Q: What does r2SCAN shifted to the HSE06 gap give for Y(HF)(BF4)2F in P21/m?
A: The direct absorption onset at α = 1 μm⁻¹ is 10.37 eV, the computed onset–gap separation (E_onset − E_gap) is 0.11 eV, the direct absorption onset at α = 10 μm⁻¹ is 10.85 eV, the direct contribution to the absorption coefficient at 589 nm is 0.00 per μm and the theoretical maximum power conversion efficiency of a 0.5 μm thick solar cell from direct absorption is 0.0 %.

Task: estimate the r2SCAN+U+rVV10 shifted to the HSE06 gap result for MnMgNaBr5 in C2/c.
Answer: direct absorption onset at α = 1 μm⁻¹ 4.80 eV, computed onset–gap separation (E_onset − E_gap) 0.10 eV, direct absorption onset at α = 10 μm⁻¹ 5.29 eV, direct contribution to the absorption coefficient at 589 nm 0.00 per μm and theoretical maximum power conversion efficiency of a 0.5 μm thick solar cell from direct absorption 0.0 %

Q: What does r2SCAN shifted to the HSE06 gap give for KSeF5 in Pnma?
A: The direct absorption onset at α = 1 μm⁻¹ is 6.36 eV, the computed onset–gap separation (E_onset − E_gap) is 0.10 eV, the direct absorption onset at α = 10 μm⁻¹ is 6.87 eV, the direct contribution to the absorption coefficient at 589 nm is 0.00 per μm and the theoretical maximum power conversion efficiency of a 0.5 μm thick solar cell from direct absorption is 0.0 %.

Task: estimate the r2SCAN+rVV10 shifted to the HSE06 gap result for C18H30CdN4O6S2 in P-1.
Answer: direct absorption onset at α = 1 μm⁻¹ 3.95 eV, computed onset–gap separation (E_onset − E_gap) 0.04 eV, direct absorption onset at α = 10 μm⁻¹ 4.38 eV, direct contribution to the absorption coefficient at 589 nm 0.00 per μm and theoretical maximum power conversion efficiency of a 0.5 μm thick solar cell from direct absorption 0.0 %

Q: What does r2SCAN shifted to the HSE06 gap give for GdHF10B2 in P21/m?
A: The direct absorption onset at α = 1 μm⁻¹ is 9.58 eV, the computed onset–gap separation (E_onset − E_gap) is 0.10 eV, the direct absorption onset at α = 10 μm⁻¹ is 12.34 eV, the direct contribution to the absorption coefficient at 589 nm is 0.00 per μm and the theoretical maximum power conversion efficiency of a 0.5 μm thick solar cell from direct absorption is 0.0 %.

Task: estimate the r2SCAN shifted to the HSE06 gap result for lithium tantalate in R3m.
Answer: direct absorption onset at α = 1 μm⁻¹ 5.60 eV, computed onset–gap separation (E_onset − E_gap) 1.01 eV, direct absorption onset at α = 10 μm⁻¹ 5.68 eV, direct contribution to the absorption coefficient at 589 nm 0.00 per μm and theoretical maximum power conversion efficiency of a 0.5 μm thick solar cell from direct absorption 0.0 %

Q: What does r2SCAN shifted to the HSE06 gap give for NbZnO3F in C2/m?
A: The direct absorption onset at α = 1 μm⁻¹ is 5.53 eV, the computed onset–gap separation (E_onset − E_gap) is 0.12 eV, the direct absorption onset at α = 10 μm⁻¹ is 5.81 eV, the direct contribution to the absorption coefficient at 589 nm is 0.00 per μm and the theoretical maximum power conversion efficiency of a 0.5 μm thick solar cell from direct absorption is 0.0 %.

Task: estimate the r2SCAN+rVV10 shifted to the HSE06 gap result for SmSrCsCl6 in P-31c (remark: 4f levels left out).
Answer: direct absorption onset at α = 1 μm⁻¹ 6.82 eV, computed onset–gap separation (E_onset − E_gap) 0.02 eV, direct absorption onset at α = 10 μm⁻¹ 6.90 eV, direct contribution to the absorption coefficient at 589 nm 0.00 per μm and theoretical maximum power conversion efficiency of a 0.5 μm thick solar cell from direct absorption 0.0 %